compound, theory, interface energy per unit area [J/m²]
ErS on a CdTe(001) substrate, DFT-r2SCAN, -0.01